crystal; symmetry; method; result
hexagonal rhodium monoboride; -; DFT-PBEsol; "PBEsol orientation-averaged coefficient of linear thermal expansion α at room temperature in the full quasiharmonic approximation 7.8 ×10⁻⁶ K⁻¹; proportion of the expansion from γ > 0 modes offset by γ < 0 modes at room temperature in PBEsol 0.0 %"
RbCuTe; P63/mmc; PBEsol, fully quasi-harmonic; PBEsol orientation-averaged coefficient of linear thermal expansion α at room temperature in the full quasiharmonic approximation 24.3 ×10⁻⁶ K⁻¹
Ga3 Ni2; P-3m1; DFT-PBEsol; "PBEsol orientation-averaged coefficient of linear thermal expansion α at room temperature in the full quasiharmonic approximation 14.0 ×10⁻⁶ K⁻¹; proportion of the expansion from γ > 0 modes offset by γ < 0 modes at room temperature in PBEsol 0.0 %; bulk modulus at 0 K times the square of the mean linear thermal expansion coefficient at room temperature (PBEsol) 23.4 J/(m³ K²)"
B2 Co2 Lu1; I4/mmm; DFT-PBEsol; "PBEsol orientation-averaged coefficient of linear thermal expansion α at room temperature in the full quasiharmonic approximation 5.6 ×10⁻⁶ K⁻¹; proportion of the expansion from γ > 0 modes offset by γ < 0 modes at room temperature in PBEsol 5 %"
La3In4Ge; I4/mcm; DFT-PBEsol; "PBEsol orientation-averaged coefficient of linear thermal expansion α at room temperature in the full quasiharmonic approximation 14.4 ×10⁻⁶ K⁻¹; proportion of the expansion from γ > 0 modes offset by γ < 0 modes at room temperature in PBEsol 0.0 %; mismatch between the PBEsol mean linear thermal expansion coefficient at room temperature and 21 × 10⁻⁶ K⁻¹ 7.6 ×10⁻⁶ K⁻¹"
YAlTeO6; P312; PBEsol, fully quasi-harmonic; PBEsol orientation-averaged coefficient of linear thermal expansion α at room temperature in the full quasiharmonic approximation 5.2 ×10⁻⁶ K⁻¹
CuSe; F-43m; PBEsol, fully quasi-harmonic; PBEsol orientation-averaged coefficient of linear thermal expansion α at room temperature in the full quasiharmonic approximation 5.0 ×10⁻⁶ K⁻¹